Nb2N (Pnnm)
functional: r²SCAN
energy above the hull (EAH): 37 meV atom⁻¹
E_coh: 6.90 eV per atom
DOS at the Fermi level: 0.45 per eV per atom
γ_bare: 3.21 mJ/(mol K²)
density: 8.22 g/cc
experiment: Nb2N (phase not stated): density 8.33 g/cm³ (300 K, 32.4 at.% N, nitrided powder)

AgMnSe2 (No. 164)
functional: r²SCAN
energy above the hull (EAH): 26 meV atom⁻¹
E_coh: 3.30 eV per atom
DOS at the Fermi level: 0.34 per eV per atom
γ_bare: 3.24 mJ/(mol K²)
density: 6.56 g/cc

La3RuTl (No. 176)
functional: r²SCAN
energy above the hull (EAH): 0.0 meV atom⁻¹
E_coh: 4.50 eV per atom
DOS at the Fermi level: 0.37 per eV per atom
γ_bare: 4.30 mJ/(mol K²)
density: 7.90 g/cc
formation energy per atom including spin-orbit coupling: -0.483 eV per atom

InLa4Zn3 (No. 166)
functional: r²SCAN
energy above the hull (EAH): 21 meV atom⁻¹
E_coh: 3.22 eV per atom
DOS at the Fermi level: 1.20 per eV per atom
γ_bare: 22.56 mJ/(mol K²)
density: 6.50 g/cc

CuAlTiS4 (Imma)
functional: r²SCAN
energy above the hull (EAH): 10 meV atom⁻¹
E_coh: 4.61 eV per atom
DOS at the Fermi level: 0.04 per eV per atom
γ_bare: 0.56 mJ/(mol K²)
density: 3.58 g/cc

AsMnSe (No. 14)
functional: r²SCAN
energy above the hull (EAH): 175 meV atom⁻¹
E_coh: 3.33 eV per atom
DOS at the Fermi level: 0.23 per eV per atom
γ_bare: 1.62 mJ/(mol K²)
density: 5.51 g/cc

Zr4GeSi3 (Pm)
functional: r²SCAN
energy above the hull (EAH): 5 meV atom⁻¹
E_coh: 6.03 eV per atom
DOS at the Fermi level: 0.21 per eV per atom
γ_bare: 3.92 mJ/(mol K²)
density: 6.04 g/cc

CoGe2Sc3 (No. 62)
functional: r²SCAN
energy above the hull (EAH): 44 meV atom⁻¹
E_coh: 4.84 eV per atom
DOS at the Fermi level: 0.43 per eV per atom
γ_bare: 6.12 mJ/(mol K²)
density: 5.12 g/cc

AgGa4Ir3Sr2 (No. 115)
functional: r²SCAN
energy above the hull (EAH): 58 meV atom⁻¹
E_coh: 4.46 eV per atom
DOS at the Fermi level: 0.44 per eV per atom
γ_bare: 10.4 mJ/(mol K²)
density: 9.68 g/cc
formation energy per atom including spin-orbit coupling: -0.525 eV per atom

AgPdZn2 (No. 123)
functional: r²SCAN
energy above the hull (EAH): 33 meV atom⁻¹
E_coh: 2.78 eV per atom
DOS at the Fermi level: 0.30 per eV per atom
γ_bare: 2.80 mJ/(mol K²)
density: 9.71 g/cc

BaPd2Ga3 (Cmcm)
functional: r²SCAN
energy above the hull (EAH): 0.0 meV atom⁻¹
E_coh: 3.81 eV per atom
DOS at the Fermi level: 0.43 per eV per atom
γ_bare: 6.12 mJ/(mol K²)
density: 7.71 g/cc

YMg8Cu4 (I4/mmm)
functional: r²SCAN
energy above the hull (EAH): 40 meV atom⁻¹
E_coh: 2.65 eV per atom
DOS at the Fermi level: 0.49 per eV per atom
γ_bare: 15.1 mJ/(mol K²)
density: 3.73 g/cc